Within PET-OMAD-S+D3(BJ) (machine-learned potential), rhombohedral NaBiSSe in R3m is found to have a cell volume (hexagonal axes) of 283.0 Å³ and a number of formula units Z of 3.
Within r2SCAN+rVV10, monoclinic GeNb2O7 in C2 is found to have a volume of the conventional unit cell (20 atoms) of 248.8 Å³ and a volume per atom of 12.44 Å³.
Within r2SCAN+U, orthorhombic NiInGaO4 in Imma is found to have a unit-cell volume (28 atoms) of 314.2 Å³.
orthorhombic Pb3CrO6 in Cmc21 was studied in r2SCAN+rVV10, where its conventional cell volume equals 674.8 Å³, its number of atoms in the cell equals 40 and its volume per atom equals 16.87 Å³.
orthorhombic Nb3CAs in Cmcm was studied in PET-OMAD-S (machine-learned potential), where its volume of the unit cell equals 291.0 Å³ and its number of atoms in the cell equals 20.
Within PET-OMAD-S (machine-learned potential), A15 Nb3Al is found to have a conventional cell volume (8 atoms) of 136.3 Å³.
Within r2SCAN meta-GGA, RaPdHg in P-62m is found to have a volume of the unit cell of 257.7 Å³, a number of atoms in the cell of 9 and a volume per atom of 28.63 Å³.
EuNiSi2 in Cmcm was studied in r2SCAN meta-GGA, where its unit-cell volume (16 atoms) equals 274.1 Å³.
Within Stillinger-Weber (force field), wurtzite ZnTe in P63mc is found to have a cell volume (4 atoms) of 113.5 Å³.
rhombohedral NaOH in R3m was studied in r2SCAN meta-GGA, where its volume of the unit cell (hexagonal axes, 9 atoms) equals 89.55 Å³.
tetragonal Ga4NP3 in P-4m2 was studied in GGA-PBE, where its unit cell volume equals 146.2 Å³, its number of atoms in the cell equals 8 and its volume per atom equals 18.28 Å³.
Within PET-MAD-S 1.6 (machine-learned potential), tetragonal K2TeAt6 in I4/m is found to have a volume of the conventional unit cell of 862.4 Å³, a number of formula units Z of 2 and a volume per atom of 47.91 Å³.